| Crystal | Symmetry | Case | Theory | Remark | Result |
|---|---|---|---|---|---|
| AlMoO4 | Cmmm, no. 65 | - | r²SCAN+U | - | rms vibrational amplitude of Al in the a direction at 298 K 0.064 Å; rms displacement u_rms of Al along [010] at T = 298 K 0.059 Å; rms displacement of Al along c at 298 K 0.060 Å; rms vibrational amplitude of Mo in the a direction at 298 K 0.049 Å; rms displacement u_rms of Mo along [010] at T = 298 K 0.055 Å; rms displacement of Mo along c at 298 K 0.062 Å |
| rhombohedral MoS2 (0001) covered by CuPN2 (110) | - | - | r²SCAN+rVV10 | - | work of separation W_sep 0.470 J m-2; shortest distance across the interface 2.21 Å; interface dipole 0.426 eV |
| CaAu2F8 | I422, no. 97 | n-type carriers | r²SCAN + SOC | - | peak relaxation-time-normalized power factor at 300 K 16 ×10¹⁰ W/(m K² s); peak relaxation-time-normalized power factor at 600 K 26 ×10¹⁰ W/(m K² s); peak relaxation-time-normalized power factor at 900 K 26 ×10¹⁰ W/(m K² s) |
| Tl2BaTe2 | R-3m, no. 166 | - | HSE06+D3 | - | E_form -0.93 eV/atom |
| NbCu2Au15In2 | C2/m, no. 12 | (32-1)-oriented surface | r2SCAN meta-GGA | - | DFT-r2SCAN adsorption energy of atomic hydrogen -0.27 eV |
| Sr2CoZnN | P4/mmm | - | r2SCAN meta-GGA | - | ε_2 at 0.5 eV excluding the intraband (Drude) term 41; ε_2 at 0.75 eV excluding the intraband (Drude) term 35; ε_2 at 1 eV excluding the intraband (Drude) term 28; ε_2 at 1.25 eV excluding the intraband (Drude) term 17; ε_2 at 1.5 eV excluding the intraband (Drude) term 9.1; ε_2 at 2 eV excluding the intraband (Drude) term 9.6 |
| SrAu2Ga5 | Immm, no. 71 | - | r2SCAN meta-GGA | - | reflectivity (450 nm) 66 %; reflectivity (550 nm) 68 %; reflectivity (633 nm) 67 %; reflectivity (650 nm) 68 % |
| La5YIn6 | Immm, no. 71 | (001)-oriented surface, slab thickness = 8.2 Å | HSE06 hybrid DFT | - | DOS near E_F (about ±0.2 eV) 0.890 states/eV per atom |
| α-B6O | - | (0001)-oriented surface, O-terminated, with 3 B beneath and, on the other side, terminated by 3 B, with 3 B beneath | r2SCAN meta-GGA | - | averaged surface energy E_surf 3.33 J m-2; height of occupied surface states above the valence-band maximum (VBM) 0.86 eV; average tensile surface stress (τ_11 + τ_22)/2 1.6 N/m |
| V5Cr6Mn | Cmmm | - | r2SCAN meta-GGA | - | V 3d electron count per atom (filled states) 3.9; V 3d-band center vs. E_F (occupied states) -1.52 eV; Cr 3d electron count per atom (filled states) 5.2; Cr 3d-band center vs. E_F (occupied states) -1.70 eV; Mn 3d electron count per atom (filled states) 5.6; Mn 3d-band center vs. E_F (occupied states) -2.73 eV |
| PtGe2 | Pnnm | - | r2SCAN meta-GGA | - | mean E_vac for a set of vacancies 1.68 eV |
| Mg2Ti3 | I4/mmm, no. 139 | - | r2SCAN meta-GGA | - | E_form 0.05 eV/atom |
| Hf5Al | Cmmm | - | HISS | - | DOS near E_F (about ±0.2 eV) 0.697 states/eV per atom |
| YSc4AlN6 | C2/m, no. 12 | - | r2SCAN meta-GGA | doubtful | electron effective mass 0.29 m_0 |
| Gd3NbO7 (010) covered by TiO2 (112) (I41/amd) | - | - | r²SCAN+rVV10 | - | work of separation W_sep 1.47 J m-2; shortest distance across the interface 1.79 Å; interface dipole 0.539 eV |
| Y2O2(CN2) | P63/mmc, no. 194 | n-type carriers | HSE06 + SOC | - | absolute Seebeck coefficient S(T = 900 K) at doping level N = 1e+18 cm⁻³ -626 μV/K; absolute Seebeck coefficient S(T = 900 K) at doping level N = 1e+19 cm⁻³ -428 μV/K; absolute Seebeck coefficient S(T = 900 K) at doping level N = 1e+20 cm⁻³ -239 μV/K; absolute Seebeck coefficient S(T = 900 K) at doping level N = 1e+21 cm⁻³ -105 μV/K |
| CrPoBr | P21/m | - | r²SCAN with spin-orbit coupling in second variation | - | orbital magnetic moment of the most magnetic atom (r2SCAN) 0.043 μB |
| HfOS | P213, no. 198 | - | r2SCAN meta-GGA | - | √⟨u²⟩ per Cartesian component for Hf at 0 K 0.028 Å; √⟨u²⟩ per Cartesian component for O at 0 K 0.053 Å; √⟨u²⟩ per Cartesian component for S at 0 K 0.045 Å |
| Y2GaSi | P21/m | - | r2SCAN meta-GGA | - | E_form -0.86 eV/atom |
| Sc2ZnB6 | Pbam, no. 55 | - | r2SCAN meta-GGA | - | reflectivity (450 nm) 42 %; reflectivity (550 nm) 42 %; reflectivity (633 nm) 43 %; reflectivity (650 nm) 44 % |
| ZrAs2O7 | C2/c, no. 15 | - | r2SCAN meta-GGA | - | modulus of rigidity 45.9 GPa; Young's modulus (Y) 116 GPa; Poisson's ratio 0.26; density 4.11 g/cc; bulk modulus under hydrostatic loading 75.9 GPa; Ranganathan–Ostoja-Starzewski anisotropy index 1.5 |
| BaMgCu2 | R3m | - | DFT (PBEsol) | - | c13 24.90 GPa; c33 35.72 GPa; c44 12.93 GPa; isotropically averaged Drude plasma energy 4.279 eV; ω_p (basal plane) 4.779 eV; unscreened plasma frequency along c 3.044 eV |
| TaSe3 | P21/m, no. 11 | - | r²SCAN+rVV10 | - | average on-site IFC (Ta) 251 N/m; average on-site IFC (Se) 139 N/m |
| MoSe2 (0001) covered by Si3Ge (110) [diamond structure (100)] | - | - | r²SCAN+rVV10 | - | work of separation W_sep 0.356 J m-2; shortest distance across the interface 2.50 Å; interface dipole 0.393 eV |